Computed values

Within HSE06, Bi5As3Se12 in No. 6 is found to have a conventional cell volume of 599.4 Å³ and a number of atoms in the cell of 20.
ordered Ba0.5Sr0.5ZrO3 in No. 123 was studied in r2SCAN, where its unit cell volume (10 atoms) equals 145.9 Å³ and its volume per atom equals 14.59 Å³.
B3 AlAs was studied in PW91, where its unit cell volume (Z = 4) equals 191.0 Å³.
Within r2SCAN, Pd8InTe2 in No. 12 is found to have a cell volume of 377.3 Å³ and a number of atoms in the cell of 22.
La2Cu2Ag in P4/mbm was studied in r2SCAN, where its unit cell volume (Z = 2) equals 233.3 Å³.
Within EAM (force field), FeNi in No. 166 is found to have a volume of the unit cell (hexagonal axes, 6 atoms) of 67.43 Å³ and a volume per atom of 11.24 Å³.
NaCuZrSe2S in No. 12 was studied in r2SCAN, where its volume of the unit cell (Z = 4) equals 510.7 Å³.
Within LDA, BaS3 in No. 41 is found to have a unit-cell volume (Z = 4) of 414.7 Å³ and a volume per atom of 25.92 Å³.
Within r2SCAN, Hf5MnCo4 in No. 123 is found to have a unit cell volume of 157.9 Å³, a number of atoms in the cell of 10 and a volume per atom of 15.79 Å³.
Lu2AsH3 in No. 164 was studied in r2SCAN, where its cell volume V (6 atoms) equals 75.96 Å³.
Within r2SCAN, ThAu2Si2 in No. 139 is found to have a unit-cell volume (10 atoms) of 191.6 Å³.
Mn2Ru in Cmcm was studied in r2SCAN, where its cell volume V equals 165.0 Å³, its number of formula units Z equals 4 and its volume per atom equals 13.75 Å³.
B1 PbSe was studied in r2SCAN+rVV10, where its unit cell volume equals 231.5 Å³, its number of atoms in the cell equals 8 and its volume per atom equals 28.94 Å³.
WSn2Se6 in No. 12 was studied in optB88-vdW, where its unit cell volume equals 467.5 Å³ and its number of atoms in the cell equals 18.
Within PBEsol, Cs2PbCl6 in No. 164 is found to have a unit-cell volume of 282.1 Å³ and a number of atoms in the cell of 9.
Li3VO4 in No. 62 was studied in PBEsol, where its volume of the unit cell (Z = 4) equals 344.6 Å³ and its volume per atom equals 10.77 Å³.